Computed values

Q: What does HSE06 give for F on C's site next to interstitial F in 4H-SiC (space group P63mc)?
A: The binding energy (positive if they attract) (F_C(+3) + F_i(-1) → F_C–F_i(+2)) is 4.97 eV, the binding energy (positive if they attract) (F_C(+2) + F_i(-1) → F_C–F_i(+1)) is 3.90 eV and the binding energy (positive if they attract) (F_C(+1) + F_i(-1) → F_C–F_i(0)) is 2.20 eV.

Task: estimate the HSE06 result for a complex of a Na interstitial defect and Si-site Mg in α-quartz SiO<sub>2</sub> (space group P3<sub>2</sub>21) (remark: the host may rearrange around Mg_Si–Na_i(+2); the host may rearrange around Mg_Si(+1); a lower state of Mg_Si(+1) may be missing).
Answer: binding energy (positive if they attract) (Mg_Si(+1) + Na_i(+1) → Mg_Si–Na_i(+2)) 0.43 eV

Task: estimate the PBE0 result for a complex of Zr-site Ti and O-site C in monoclinic ZrO<sub>2</sub> (remark: the host may rearrange around C_O–Ti_Zr(+6); C_O–Ti_Zr(+6) may not be converged; C_O(+6) may not be converged).
Answer: binding energy (positive if they attract) (C_O(+6) + Ti_Zr(0) → C_O–Ti_Zr(+6)) 0.75 eV

Q: What does r2SCAN give for a vacancy of Ga next to a vacancy of O in β-Ga2O3 (space group C2/m) (remark: v_Ga–v_O can rearrange into a lower defect; v_Ga can rearrange into a lower defect)?
A: The binding energy (positive if they attract) (v_Ga(-3) + v_O(+2) → v_Ga–v_O(-1)) is 3.56 eV.

Task: estimate the r2SCAN result for a complex of a Cr interstitial defect and B at a substitutional site in diamond cubic Si.
Answer: binding energy (positive if they attract) (B_Si(-1) + Cr_i(+1) → B_Si–Cr_i(0)) 0.55 eV

Task: estimate the r2SCAN result for a complex of a H interstitial defect and As-site Te in zinc-blende AlAs (space group F-43m) (remark: Te_As–H_i(+2) is lower with its parts further apart).
Answer: binding energy (positive if they attract) (Te_As(+1) + H_i(+1) → Te_As–H_i(+2)) -0.47 eV

Task: estimate the HSE06 result for a complex of a H interstitial defect and a F interstitial defect in bixbyite In<sub>2</sub>O<sub>3</sub> (remark: F_i can rearrange into a lower defect).
Answer: binding energy (positive if they attract) (Fermi level at mid-gap) 0.88 eV, binding energy (positive if they attract) (Fermi level at the conduction band's bottom) 0.88 eV and binding energy (positive if they attract) (between neutral defects) 2.49 eV

Task: estimate the HSE06 result for a complex of B-site C and B-site Be in hexagonal BN.
Answer: binding energy (positive if they attract) (Be_B(-1) + C_B(+1) → Be_B–C_B(0)) 1.45 eV and binding energy (positive if they attract) (Be_B(-1) + C_B(0) → Be_B–C_B(-1)) 0.22 eV

Task: estimate the HSE06 result for a complex of W-site Re and S-site N in tungstenite (WS<sub>2</sub>) (space group P6<sub>3</sub>/mmc) (remark: the donor level of Re_W is probably too deep).
Answer: binding energy (positive if they attract) (Fermi level at mid-gap) 0.48 eV and binding energy (positive if they attract) (between neutral defects) 1.33 eV

Task: estimate the r2SCAN result for Si on Ga's site next to Zn on Ga's site in CuAu-I ordered InGaAs2 (space group P-4m2) (an ordered alloy).
Answer: binding energy (positive if they attract) (Si_Ga(+1) + Zn_Ga(-1) → Si_Ga–Zn_Ga(0)) 0.29 eV

Task: estimate the HSE06 result for a complex of Ga-site Si and Ga-site In in ZB GaAs.
Answer: binding energy (positive if they attract) (In_Ga(0) + Si_Ga(+1) → In_Ga–Si_Ga(+1)) 0.02 eV

Task: estimate the PBE0 result for a vacancy of O next to a vacancy of Si in Si2N2O (space group Cmc21) (remark: v_O–v_Si(-4) may not be converged; v_Si(-4) may not be converged; v_Si can rearrange into a lower defect).
Answer: binding energy (positive if they attract) (v_O(0) + v_Si(-4) → v_O–v_Si(-4)) 1.45 eV

Q: What does PBE0 give for a vacancy of O next to a vacancy of Zn in wurtzite ZnO (space group P63mc)?
A: The binding energy (positive if they attract) (v_O(+2) + v_Zn(0) → v_O–v_Zn(+2)) is 1.35 eV, the binding energy (positive if they attract) (v_O(+2) + v_Zn(-1) → v_O–v_Zn(+1)) is 2.06 eV and the binding energy (positive if they attract) (v_O(+2) + v_Zn(-2) → v_O–v_Zn(0)) is 2.72 eV.

Task: estimate the r2SCAN result for a complex of a vacancy on the N sublattice and N-site P in hexagonal GaN.
Answer: binding energy (positive if they attract) (P_N(0) + v_N(+3) → P_N–v_N(+3)) 0.31 eV, binding energy (positive if they attract) (P_N(0) + v_N(+1) → P_N–v_N(+1)) 0.30 eV, binding energy (positive if they attract) (P_N(0) + v_N(0) → P_N–v_N(0)) 0.66 eV and binding energy (positive if they attract) (P_N(0) + v_N(-1) → P_N–v_N(-1)) 1.00 eV

Task: estimate the HSE06 result for a complex of Hf-site Sr and Hf-site Al in monoclinic HfO<sub>2</sub> (remark: the host may rearrange around Al_Hf–Sr_Hf(+1); a lower state of Al_Hf–Sr_Hf(+1) may be missing; the host may rearrange around Al_Hf(+1); the host may rearrange around Sr_Hf(+2)).
Answer: binding energy (positive if they attract) (Fermi level at the host's own trapped hole's level) 0.65 eV

Q: What does PBE0 give for a complex of O-site N and Si-site Al in zircon-type HfSiO<sub>4</sub> (remark: Al_Si–N_O(+4) has rearranged away from the named sites; N_O(+5) may not be converged; the host may rearrange around N_O(+5))?
A: The binding energy (positive if they attract) (Al_Si(-1) + N_O(+5) → Al_Si–N_O(+4)) is 4.43 eV.